Q: What does MEAM (force field) give for TiNi8 (No. 139)?
A: The unit cell volume is 205.4 Å³ and the number of formula units Z is 2.

Q: What does r²SCAN give for PbHg5Se6 (No. 12)?
A: The cell volume V is 615.2 Å³, the number of atoms in the cell is 24 and the volume per atom is 25.63 Å³.

Task: estimate the optB88-vdW result for Cs4As3Cl3 (No. 8).
Answer: volume of the conventional unit cell (Z = 2) 808.6 Å³

Task: estimate the r²SCAN result for TlHfF5 (P21/c).
Answer: volume of the unit cell (Z = 4) 413.3 Å³

Task: estimate the PBE+D3(BJ) result for CaGe2 (I4/mmm).
Answer: unit-cell volume 141.2 Å³ and number of formula units Z 2

Q: What does r²SCAN give for Ca2NiRhSn4 (No. 38)?
A: The conventional cell volume (16 atoms) is 351.0 Å³.

Q: What does GFN1-xTB (tight binding) give for GeSi4 (C2/m)?
A: The unit cell volume (20 atoms) is 449.1 Å³.

Task: estimate the PBEsol result for AlNO4 (No. 82).
Answer: volume of the conventional unit cell 131.0 Å³ and number of formula units Z 2

Task: estimate the r²SCAN result for LaEuO3 (No. 156).
Answer: volume of the conventional unit cell 77.00 Å³, number of formula units Z 1 and volume per atom 15.40 Å³

Q: What does PBEsol give for TaVO5 (No. 6)?
A: The cell volume (7 atoms) is 86.33 Å³ and the volume per atom is 12.33 Å³.

Task: estimate the PET-OMAD-S (machine-learned potential) result for rutile zinc fluoride (No. 136).
Answer: unit-cell volume 69.75 Å³ and number of atoms in the cell 6

Q: What does r2SCAN+rVV10 give for zirconium digermanide (No. 63)?
A: The unit cell volume is 217.0 Å³ and the number of formula units Z is 4.

Task: estimate the PBE+U result for Nd3Fe5GeO14 (P3).
Answer: unit cell volume (Z = 1) 302.4 Å³ and volume per atom 13.15 Å³

Q: What does MACE-MPA-0 (machine-learned potential) give for Ti3HfCN3 (No. 107)?
A: The conventional cell volume (16 atoms) is 164.6 Å³ and the volume per atom is 10.29 Å³.

Task: estimate the r²SCAN result for K3Li2Nb5O15 (No. 100).
Answer: volume of the conventional unit cell 650.0 Å³, number of formula units Z 2 and volume per atom 13.00 Å³

Task: estimate the r2SCAN+rVV10 result for DyAl2PBr6 (P3).
Answer: volume of the unit cell 1729 Å³, number of formula units Z 6 and volume per atom 28.82 Å³